DFT results

When PdCuH2 (R-3m, no. 166) is calculated with r2SCAN meta-GGA, the unit cell volume (hexagonal axes) is 96.00 Å³ and the number of formula units Z is 3.
We ran HSE06 hybrid DFT on Ba2Cd2Au4ZnHg (C222) and found that its unit cell volume is 514.5 Å³ and its number of atoms in the cell is 20.
When TlInSnBr6 (P312) is calculated with r2SCAN+rVV10, the unit cell volume (9 atoms) is 319.9 Å³.
We ran HISS on Pt4Ag (R-3m, no. 166) and found that its unit cell volume (hexagonal axes, 15 atoms) is 230.6 Å³.
We ran PBE+D3(BJ) on Li2Ga2SSe3 (P3m1, no. 156) and found that its unit cell volume (8 atoms) is 155.7 Å³.
We ran r2SCAN meta-GGA on ScHf2Ir2PtSb3 (P3m1, no. 156) and found that its unit cell volume is 189.0 Å³ and its number of formula units Z is 1.
We ran r2SCAN+rVV10 on RbNaNb2O6 (R3m, no. 160) and found that its unit cell volume (hexagonal axes) is 387.6 Å³ and its number of formula units Z is 3.
When Mg2CdZnTeSe3 (Pmm2, no. 25) is calculated with r2SCAN meta-GGA, the unit cell volume is 220.8 Å³ and the number of formula units Z is 1.
When Ta5W4 (I4/mmm, no. 139) is calculated with r2SCAN meta-GGA, the unit cell volume (Z = 2) is 305.1 Å³.
When NbWAl (Imma) is calculated with r2SCAN meta-GGA, the unit cell volume (12 atoms) is 198.4 Å³.
When Be3MgS3Se (R3m, no. 160) is calculated with PET-OMat-S (machine-learned potential), the unit cell volume (hexagonal axes, 24 atoms) is 411.1 Å³.
We ran DFT (PBEsol) on LiLaS2 (P-3m1, no. 164) and found that its unit cell volume is 92.01 Å³, its number of atoms in the cell is 4 and its volume per atom is 23.00 Å³.